Simulation summary

Nb3Ta4 in R-3m, rhombohedral by r2SCAN → real part of the relative permittivity at 633 nm -2.4, absorptive part ε_2 of the complex permittivity for 633 nm light 9.6
Cu2HfSc3 in P4mm, tetragonal by r2SCAN → real part of the relative permittivity at 633 nm -2.9, absorptive part ε_2 of the complex permittivity for 633 nm light 16
ScNi2Sn3 in I4/mmm by r2SCAN → real part of the relative permittivity at 633 nm -2.3, absorptive part ε_2 of the complex permittivity for 633 nm light 21
CaNi2Ir3 in P6/mmm by r2SCAN → real part of the relative permittivity at 633 nm -8.5, absorptive part ε_2 of the complex permittivity for 633 nm light 28
TiPrGe in P4/nmm, tetragonal by r2SCAN → real part of the relative permittivity at 633 nm 8.1, absorptive part ε_2 of the complex permittivity for 633 nm light 17
PdCuAl2 in Fm-3m by r2SCAN → real part of the relative permittivity at 633 nm 2.0, absorptive part ε_2 of the complex permittivity for 633 nm light 22
Ga2Mg3 in R-3c, rhombohedral by r2SCAN → real part of the relative permittivity at 633 nm 11, absorptive part ε_2 of the complex permittivity for 633 nm light 55
Ti3Rh12Sn in P4/mmm by r2SCAN → real part of the relative permittivity at 633 nm -5.5, absorptive part ε_2 of the complex permittivity for 633 nm light 38